Computed values

Ca2Rh3CuSn4 [P-4m2]; r2SCAN; resistivity times mean free path along worst axis 28.7 ×10⁻¹⁶ Ω m²
Zn2Ag4Mg3 [C2/m]; r2SCAN; resistivity times mean free path along worst axis 12.3 ×10⁻¹⁶ Ω m²
LaCoRuSi2 [I-4m2]; r2SCAN; resistivity times mean free path along worst axis 21.5 ×10⁻¹⁶ Ω m²
HfScCa2P4 [P2/m]; r2SCAN; resistivity times mean free path along worst axis 49.7 ×10⁻¹⁶ Ω m²
Zr2Au [C2/m]; r2SCAN; resistivity times mean free path along worst axis 20.5 ×10⁻¹⁶ Ω m²
Ga4IrBa [Pmma]; r2SCAN; resistivity times mean free path along worst axis 31.0 ×10⁻¹⁶ Ω m²
Ti5NbGa4 [P4/mmm]; r2SCAN; resistivity times mean free path along worst axis 122 ×10⁻¹⁶ Ω m²; spin polarisation of current -5 %
ZnAgLa4 [P4/mmm]; r2SCAN; resistivity times mean free path along worst axis 29.4 ×10⁻¹⁶ Ω m²; spin polarisation of current -3 %